DFT results

When SrNiCu2 [R-3m] is calculated with r²SCAN, the E$_f$ is -0.04 eV atom⁻¹.